With DFT-PBEsol, we obtain for a neutral Sn-site vacancy (V_Sn) (site 3 of 4) in Sn4GeSeTe4 (Cm) (vs. pure elements, 30 atoms/cell) a formation energy of 0.8 eV.

Calculations on a neutral Zn-site vacancy (V_Zn) in HgZnS2 (Cm) (+0.5% biaxial epitaxial strain on (10-10) (ordered-phase indexing), 32-atom simulation cell, elemental phases as reference) with DFT-PBE (remark: doubtful: it includes the strain energy of another functional's geometry) yield a formation energy of 3.2 eV.